Computed values

HSE06 hybrid DFT run on SnTe (space group Pnma, No. 62), (101)-oriented surface, Sn termination above Sn, from the bulk band edges finished: surface EA = 4.0 eV [experiment: SnTe (cubic, Fm-3m): surface electron affinity 4.5 eV (298 K)]
HSE06 hybrid DFT run on yavapaiite-type BaGe(PO4)2 (space group C2/m), (100) surface, ending in O over O and P, from the bulk band edges finished: surface EA = 3.5 eV
r2SCAN meta-GGA run on Ce4NS3Cl3 (space group Cmc2_1, No. 36), (100)-oriented surface, Cl (out of CeSCl) termination above CeS (out of CeSCl) and Ce2NSCl, from the bulk band edges finished: surface EA = 3.5 eV
HSE06 hybrid DFT run on Nd2HgO4 (space group C2/m, No. 12), (311)-oriented surface, NdO termination above O, from the bulk band edges (remark: 4f levels left out) finished: surface EA = 2.0 eV
r2SCAN meta-GGA run on Ba3CaRu2O9 (space group P6_3/mmc, No. 194), (10-10)-oriented surface, half a plane of Ba2Ca2 termination above O, from the bulk band edges finished: surface EA = 1.7 eV
HSE06 hybrid DFT run on orthorhombic perovskite LaCrO3, (121)-oriented surface, 4 O termination above O, from the bulk band edges finished: surface EA = 1.9 eV
r2SCAN meta-GGA run on CuAlTeSe (space group Cc, No. 9), (110)-oriented surface, Cu termination above Te and Cu, from the bulk band edges finished: surface EA = 3.4 eV
r2SCAN meta-GGA run on wurtzite-stannite Cu2CdGeS4, (110)-oriented surface, CdS termination above CuS, from the bulk band edges finished: surface EA = 4.1 eV
HSE06 hybrid DFT run on AsSeCl, two-dimensional structure finished: EA = 4.4 eV
HSE06 hybrid DFT run on Ba3Sr4O7 (space group Immm, No. 71), (107)-oriented surface, O termination above Ba3Sr4O5, from the bulk band edges finished: surface EA = 0.1 eV
r2SCAN meta-GGA run on CuBe2GaS4 (space group I-42m), (110) surface, ending in Be2S2 over CuGaS2, from the bulk band edges finished: surface EA = 3.4 eV
r2SCAN+U run on BaCrF5 (space group P2_12_12_1, No. 19), (010)-oriented surface, half a plane of F termination above BaCrF, F, half a plane of F and F, from the bulk band edges finished: surface EA = 3.0 eV
r2SCAN+rVV10 run on alpha-SeO2, (110)-oriented surface, half a plane of O termination above half a plane of Se, half a plane of O, half a plane of Se, 2 O, half a plane of O and Se, from the bulk band edges finished: surface EA = 4.5 eV
r2SCAN meta-GGA run on Hf2PtSe4Te2, sheet (remark: doubtful) finished: EA = 4.7 eV
HSE06 hybrid DFT run on monoclinic CsHSO4, (001)-oriented surface, H termination above O, from the bulk band edges finished: surface EA = 0.5 eV
r2SCAN meta-GGA run on Ga4NbO8 (space group C2/m), (20-1) surface, ending in O over Ga, from the bulk band edges finished: surface EA = 5.2 eV
r2SCAN meta-GGA run on Sr3Sn2O7 (space group Cmcm, No. 63), (111)-oriented surface, half a plane of Sr termination above O, from the bulk band edges finished: surface EA = 1.5 eV
HSE06 hybrid DFT run on CaMg2Bi2 (space group P-3m1, No. 164), (10-10)-oriented surface, half a plane of Ca termination above MgBi, from the bulk band edges finished: surface EA = 2.1 eV
HSE06 hybrid DFT run on alpha-BeO, (21-30)-oriented surface, BeO termination above BeO, from the bulk band edges finished: surface EA = -1.2 eV [experiment: BeO (P63mc): surface electron affinity 1.5 eV]
r2SCAN meta-GGA run on 9R-BaRuO3 (space group R-3m), (10-11) surface, ending in Ba over O, from the bulk band edges finished: surface EA = 3.2 eV
HSE06 hybrid DFT run on LaYO2(O2) (space group Cm, No. 8), (010)-oriented surface, LaYO2(O2) termination above LaYO2(O2), from the bulk band edges finished: surface EA = -0.1 eV
r2SCAN meta-GGA run on LiTa3O8 (space group P2_1/c, No. 14), (10-1)-oriented surface, O termination above 2 O and O, from the bulk band edges finished: surface EA = 5.0 eV
r2SCAN meta-GGA run on Ag2B2Se3S (space group C2, No. 5), (001)-oriented surface, half a plane of S termination above B, from the bulk band edges finished: surface EA = 3.8 eV
DFT-LDA run on HgGeS (space group P3m1, No. 156), (11-20)-oriented surface, thickness t = 5.3 Å finished: surface EA = 4.5 eV